Computed values

Formula & Space group & Functional & Result \\
\hline
wurtzite InSb & P63mc, No. 186 & PBEsol & cell volume V (Z = 2) 140.6 Å³ \\
trigonal Ge5Si & P3m1, No. 156 & PET-MAD-S 1.6 (machine-learned potential) & cell volume V (6 atoms) 134.4 Å³ \\